Simulation summary

We ran DFT-r2SCAN on TiRe (space group Pm-3m) and found that its formation energy is -0.4 eV per atom. When ScSbO3 (space group Pnma) is calculated with HSE06+D3, the formation energy is -2.4 eV per atom.